DFT (r2SCAN) run on ScPtGa₅ in P4/mmm, #123 finished: enthalpy of formation = -0.55 eV per atom
GAM run on Fe₃S(100) in I-4, #82, 8.9-Å-thick slab (remark: doubtful) finished: E_vac − EF = 4.28 eV
DFT (r2SCAN) run on MgZnO₂ in P3m1, #156, absolute temperature 600 K finished: phonon frequency at which cumulative κ_lat reaches 50% of the total = 117 1/cm, phonon frequency at which cumulative κ_lat reaches 90% of the total = 374 1/cm
r²SCAN+rVV10 run on Ag₃VSe₄ in Pmn2₁, #31 finished: V–Se nearest-neighbor distance = 2.27 angstrom, Ag–Se nearest-neighbor distance = 2.58 angstrom
DFT (r2SCAN) run on CaRu2B2 in C2/c finished: reflectivity (450 nm) = 45 %, reflectivity (550 nm) = 45 %, reflectivity (633 nm) = 45 %, reflectivity (650 nm) = 45 %
DFT (PBEsol) run on fluorite-type SrCl₂ in Fm-3m, #225, ε_biax = -3% in the (001) plane finished: minimum optical phonon frequency ω_min at the Γ point (imaginary modes negative) = 155.6 1/cm, lattice thermal conductivity (κxx + κyy + κzz)/3 at room temperature = 3.856 W/m-K, lattice thermal conductivity perpendicular to the c axis at room temperature = 3.972 W/m-K, c-axis lattice thermal conductivity at room temperature = 3.624 W/m-K, κl,avg (300 K, no isotope scattering) = 3.893 W/m-K [measured: unstrained SrCl2 (Fm-3m): thermal conductivity 2.2074 W/(m K) (ceramic, 299.01 K, 99% dense, hot pressed with 3 vol% TiO2, corrected for radiation and TiO2, radial heat flow), thermal conductivity 2.11 W/(m K) (ceramic, 300 K, hot-pressed, impure, corrected for 3 vol% TiO2 opacifier)]
r²SCAN+rVV10 run on antifluorite Rb₂O, absolute temperature 300 K finished: percentage ratio of third-order to harmonic forces under classical thermal sampling = 24, four-phonon share of heat-carrying phonon scattering in per cent = 20, wave-like tunneling share of κL in percent = 7
hybrid DFT (HSE06) run on Sc₂S₃(010) in Fddd, #70, 7.7-Å-thick slab finished: computed band gap Eg = 2.17 eV [measured: bulk Sc2S3 (Fddd): band gap 2.8 eV]